Computed values

Crystal  Space group  Functional  Shear modulus [GPa]  Young's modulus [GPa]  Poisson's ratio  Crystallographic density Dx [g/cc]  K [GPa]  Universal anisotropy
Au5In  Cmmm  DFT (r2SCAN)  17.4  50.0  0.44  16.8  137  0.87
Sc6Pt5Al  P2/m  DFT (r2SCAN)  36.9  101  0.37  9.76  127  0.61
Sr2CaIrO6  P21/c  DFT (r2SCAN)  58.6  152  0.30  6.07  125  0.39
MoMnB2  Amm2  DFT (r2SCAN)  191  460  0.20  7.49  255  0.05